compound	symmetry	system	experiment	method	remark	result
tantalum vanadium boride (TaVB3)	Cmcm, No. 63	-	-	r2SCAN, harmonic	-	lattice vibrational entropy (r2SCAN, T = 298 K) 68.0 J/(mol K); ω_max(Γ) (r2SCAN, no LO-TO splitting) 846 cm^-1; largest imaginary phonon frequency (r2SCAN, given as negative, 0 if none) 0 cm^-1; min ω_opt(Γ) (r2SCAN, < 0 if imaginary) 134 cm^-1; mean vibrational frequency from the r²SCAN functional 470 cm^-1; phonon zero-point energy computed with the r2SCAN functional 87.5 meV/atom
fcc Tm	-	-	Tm (hexagonal, P63/mmc): heat capacity 27.03 J/(mol K)	r2SCAN, quasi-harmonic to first order, at constant pressure, with the electrons' part, if any	-	CP (r²SCAN, T = 300 K) 25.9 J/(mol K)
Hf5Sn3 intermetallic	P63/mcm, No. 193	-	-	r2SCAN	-	E_hull 0.0 meV/atom; cohesive energy per atom 5.63 eV/atom; electronic DOS g(EF) 0.45 per eV per atom; Sommerfeld constant without mass enhancement 8.56 mJ/(mol K²); mass density 11.87 g/cc; ΔEf with SOC -0.435 eV/atom
Ni3Pt5	P4/mmm	-	-	r2SCAN	-	E_hull 1 meV/atom; cohesive energy per atom 5.42 eV/atom; electronic DOS g(EF) 0.87 per eV per atom; Sommerfeld constant without mass enhancement 16.40 mJ/(mol K²); mass density 17.47 g/cc; ΔEf with SOC -0.112 eV/atom
ZrTiVSe6	Cm	-	-	PBEsol+DMFT	doubtful: differences from other cells or methods may come from unequal k-meshes, smearings or other settings	Sommerfeld coefficient γ 33.381 mJ/(mol K²)
BaAg12 intermetallic	I4/mmm, No. 139	-	-	r2SCAN	-	E_hull 19 meV/atom; cohesive energy per atom 2.87 eV/atom; electronic DOS g(EF) 0.27 per eV per atom; Sommerfeld constant without mass enhancement 8.3 mJ/(mol K²); mass density 9.22 g/cc
B2SeS2	I41md, No. 109	-	-	r2SCAN	-	Cv(50 K) 13.0 J/(mol K); Cv(100 K) 34.5 J/(mol K); Cv(200 K) 68.0 J/(mol K); Cv(298 K) 89.5 J/(mol K); Cv(600 K) 113.5 J/(mol K); Cv(1000 K) 120.5 J/(mol K)
Mn2Al3 intermetallic	P4132, No. 213	-	-	r2SCAN	-	E_hull 92 meV/atom; cohesive energy per atom 3.65 eV/atom; electronic DOS g(EF) 0.42 per eV per atom; Sommerfeld constant without mass enhancement 4.90 mJ/(mol K²); mass density 4.54 g/cc
zircon-type ScVO4	I41/amd, No. 141	-	linear thermal expansion coefficient 3.9 10⁻⁶/K (zircon, along a, 293 to 1473 K, high-temperature XRD)	PBEsol	-	average linear CTE at 300 K 5.461 ppm/K; Grüneisen parameter at 300 K 1.001; isobaric heat capacity Cp at T = 300 K 111.06 J/(mol K); S at 298.15 K 110.82 J/(mol K)
copper ruthenium oxide (CuRu2O6)	P42/mnm, No. 136	-	-	r2SCAN	-	Cv(50 K) 15.3 J/(mol K); Cv(100 K) 59.4 J/(mol K); Cv(200 K) 130.5 J/(mol K); Cv(298 K) 169.2 J/(mol K); Cv(600 K) 207.9 J/(mol K); Cv(1000 K) 217.8 J/(mol K)
scandium chromium ruthenium boride (Sc2CrRu5B2)	P4/mbm, No. 127	-	-	r2SCAN	-	E_hull 0.0 meV/atom; cohesive energy per atom 6.04 eV/atom; electronic DOS g(EF) 0.61 per eV per atom; Sommerfeld constant without mass enhancement 14.4 mJ/(mol K²); mass density 8.66 g/cc
Al10Si2O19	Pm, No. 6	-	-	r2SCAN, quasi-harmonic to first order, at constant pressure, with the electrons' part, if any	-	CP (r²SCAN, T = 300 K) 487 J/(mol K)
lutetium niobium carbide (LuNbC2)	R-3m, No. 166	-	-	r2SCAN, harmonic	-	r2SCAN first phonon gap ω_top/ω_bottom (no gap = 1) 1.35; phonon zero-point energy computed with the r2SCAN functional 65.2 meV/atom; lattice vibrational entropy (r2SCAN, T = 298 K) 79.2 J/(mol K)
ScZrAu2 intermetallic	P4/mmm, No. 123	-	-	r2SCAN	-	E_hull 68 meV/atom; cohesive energy per atom 4.80 eV/atom; electronic DOS g(EF) 0.93 per eV per atom; Sommerfeld constant without mass enhancement 8.72 mJ/(mol K²); mass density 11.16 g/cc; ΔEf with SOC -0.696 eV/atom
L21 TaCo2Al	-	-	-	PBEsol+DMFT	-	Sommerfeld coefficient γ 19.448 mJ/(mol K²)
sigma-Nb2Rh	-	-	-	r2SCAN, quasi-harmonic to first order, at constant pressure, with the electrons' part, if any	-	CP (r²SCAN, T = 300 K) 73.8 J/(mol K)
Sc2Mg2Zn15	R-3m	-	-	r2SCAN	-	E_hull 38 meV/atom; cohesive energy per atom 1.96 eV/atom; electronic DOS g(EF) 0.27 per eV per atom; Sommerfeld constant without mass enhancement 12.0 mJ/(mol K²); mass density 6.32 g/cc
magnesium cadmium tin telluride (Mg11Cd4SnTe16)	I-42m, No. 121	temperature: 300	-	PET-OMAD, anharmonic (SCPH), at 300 K, on a structure that the potential relaxed and DFT didn't	-	V(300 K) from SCPH with an ML potential 34.37 Å³ per atom; SCPH vibrational entropy S_vib at 300 K (MLIP) 1354 J/(mol K)
FeAl5	I4/mcm	-	-	r2SCAN	-	E_hull 53 meV/atom; cohesive energy per atom 3.87 eV/atom; electronic DOS g(EF) 0.32 per eV per atom; Sommerfeld constant without mass enhancement 4.50 mJ/(mol K²); mass density 3.37 g/cc
glassy Ti–Ta–Zr–O (15.9 at.% Ti, 9.5 at.% Ta, 6.3 at.% Zr and 68.3 at.% O)	-	-	-	r2SCAN+rVV10	a learned potential made the glass	phonon contribution to the entropy at 300 K 2.21 k_B per atom; zero point energy EZP 73.0 meV/atom
Ba12SrAg6	Im-3	-	-	r2SCAN	-	E_hull 19 meV/atom; cohesive energy per atom 2.45 eV/atom; electronic DOS g(EF) 0.84 per eV per atom; Sommerfeld constant without mass enhancement 37.4 mJ/(mol K²); mass density 4.31 g/cc
Er5S7	C2/m	-	density 6.71 g/cm³ (x-ray)	r2SCAN	-	E_hull 6 meV/atom; electronic DOS g(EF) 0.11 per eV per atom; Sommerfeld constant without mass enhancement 3.1 mJ/(mol K²); mass density 6.66 g/cc
Sr3Pd6Ga2 intermetallic	Im-3m, No. 229	-	-	r2SCAN	-	E_hull 36 meV/atom; cohesive energy per atom 3.94 eV/atom; electronic DOS g(EF) 0.41 per eV per atom; Sommerfeld constant without mass enhancement 10.7 mJ/(mol K²); mass density 7.51 g/cc
KNaCuSi4O10	P-1	-	-	r2SCAN	-	lattice vibrational entropy at 50 K 26 J/(mol K); lattice vibrational entropy at 100 K 85 J/(mol K); lattice vibrational entropy at 200 K 206 J/(mol K); lattice vibrational entropy at 298 K 306 J/(mol K); lattice vibrational entropy at 600 K 537 J/(mol K); lattice vibrational entropy at 1000 K 734 J/(mol K)
wollastonite (CaSiO3)	P-1, No. 2	-	heat capacity 86.19 J/(mol K) (wollastonite, 298 K)	r2SCAN	-	Cv(50 K) 10.0 J/(mol K); Cv(100 K) 32.5 J/(mol K); Cv(200 K) 66.0 J/(mol K); Cv(298 K) 85.0 J/(mol K); Cv(600 K) 110.0 J/(mol K); Cv(1000 K) 118.5 J/(mol K)
Sc3Co2Si7	Cmmm	-	-	r2SCAN	-	E_hull 55 meV/atom; cohesive energy per atom 5.10 eV/atom; electronic DOS g(EF) 0.49 per eV per atom; Sommerfeld constant without mass enhancement 13.9 mJ/(mol K²); mass density 4.19 g/cc
ordered InP0.5Sb0.5	C2/m, No. 12	-	-	PBEsol	-	lowest optical phonon frequency at Γ (imaginary shown as negative) 78.72 cm^-1; average linear CTE at 300 K 17.80 ppm/K; Grüneisen parameter at 300 K 2.079; isobaric heat capacity Cp at T = 300 K 50.56 J/(mol K); S at 298.15 K 88.30 J/(mol K)
Zr2Co2Al intermetallic	P4/mbm, No. 127	-	-	r2SCAN	-	E_hull 81 meV/atom; cohesive energy per atom 5.25 eV/atom; electronic DOS g(EF) 0.79 per eV per atom; Sommerfeld constant without mass enhancement 9.30 mJ/(mol K²); mass density 6.62 g/cc
TaVCN	P-3m1	-	-	PBEsol+DMFT	-	Sommerfeld coefficient γ 9.772 mJ/(mol K²)
yttrium rhodium arsenide (YRh5As2)	Immm, No. 71	-	-	r2SCAN	-	E_hull 35 meV/atom; cohesive energy per atom 5.31 eV/atom; electronic DOS g(EF) 0.63 per eV per atom; Sommerfeld constant without mass enhancement 11.92 mJ/(mol K²); mass density 9.67 g/cc
BaNi2Ga3 intermetallic	Cmcm, No. 63	-	-	r2SCAN	-	E_hull 0.0 meV/atom; cohesive energy per atom 3.79 eV/atom; electronic DOS g(EF) 0.47 per eV per atom; Sommerfeld constant without mass enhancement 6.66 mJ/(mol K²); mass density 7.26 g/cc
MgZrAgZn intermetallic	F-43m, No. 216	-	-	r2SCAN	-	E_hull 77 meV/atom; cohesive energy per atom 3.13 eV/atom; electronic DOS g(EF) 0.41 per eV per atom; Sommerfeld constant without mass enhancement 3.84 mJ/(mol K²); mass density 6.57 g/cc